Calculated properties

Within DFT (r2SCAN), Na2BiSbS4 [P2/m, No. 10] is found to have a mean Bader basin volume (Na) of 9.5 Å³, a mean Bader basin volume (Bi) of 21.5 Å³, a mean Bader basin volume (Sb) of 20.3 Å³ and a mean Bader basin volume (S) of 31.5 Å³.
Sr2RhGe2 [C2/m] was studied in DFT (r2SCAN), where its field gradient Vzz (Rh) equals -4.35 ×10²¹ V/m² and its field gradient's asymmetry (Rh) equals 0.58.
Li_Zn in K2Zn(H2P2O7)2·2H2O [P-1, No. 2] was studied in hybrid DFT (HSE06), where its transition level above valence band (+1/-1) equals 1.32 eV and its transition level below conduction band (+1/-1) equals 5.81 eV.
Within rMS-RPBEl, the (0 0 1) facet of ordered LiTe0.5S1.5 [P2_1/c, No. 14] (3.8 Å film) is found to have a surface ionization energy of 5.8 eV.
Within DFT (r2SCAN), Fe8Ge2B3 [Pmmn, No. 59] is found to have a site moments (Ge) of -0.08 μB.
Co2Ni [Pnma, No. 62] was studied in DFT (r2SCAN), where its log moment slope with log volume equals 0.52 and its hydrostatic bulk modulus equals 215 GPa.
Within DFT (r2SCAN), Sr2AuAl [P21/m] is found to have a states at Fermi level with spin-orbit coupling of 0.66 per eV per atom.
Co2PtNiAlSi [I2_12_12_1, No. 24] (-1% biaxial strain in the (100) plane) was studied in DFT (r2SCAN) (remark: without LO-TO splitting), where its top optical phonon equals 439 cm⁻¹.
Within r2SCAN+rVV10, SiC2N4(100) on top of barium orthostannate (001) is found to have a shortest distance across of 1.31 Å.
WMoRu2 [Pmm2] was studied in DFT (r2SCAN), where its reflectance at 58.4 nm by TDDFT equals 36.5 %, its reflectance at 30.4 nm by TDDFT equals 1.33 %, its depth of absorption at 58.4 nm by TDDFT equals 4.4 nm and its depth of absorption at 30.4 nm by TDDFT equals 10.4 nm.
a stack of two TaPd2Te3 monolayers was studied in r2SCAN+rVV10, where its normal stiffness equals 60.7 GPa/nm, its shear stiffness equals 19.5 GPa/nm and its gap between the layers' outermost nuclei equals 2.960 Å.
platinum dinitrate [P2_1/c, No. 14] (at 300 K) was studied in r2SCAN+rVV10, where its median speed (heat carriers along the best direction) equals 2.0 km/s.